| compound | symmetry | method | remark | net magnetic moment [μB/formula unit] |
|---|---|---|---|---|
| rhombohedral RbInBr2 | R-3m | r2SCAN+rVV10 | - | 0.00 |
| orthorhombic Zr3Si4SbSe | Amm2 | r²SCAN | - | 0.00 |
| rhombohedral Y6Pd7 | R-3 | r²SCAN | - | 0.00 |
| tetragonal ErNi2As2 | I4/mmm | r²SCAN | 4f moments left out | 0.00 |
| BaCu2VS4 | I222 | r²SCAN | another spin order may be lower | 1.00 |
| CoNi3SiV3 | Pm | GGA-PBEsol | another spin order may be lower | 1.39 |
| β-PtO2 | Pnnm | r²SCAN | - | 0.00 |
| trigonal zirconium nitride bromide | P-3m1 | r2SCAN+rVV10 | - | 0.00 |